compound, space group, theory, E_form [eV per atom]
Cs2Sr3I8, "C2/m, #12", r2SCAN+rVV10, -1.87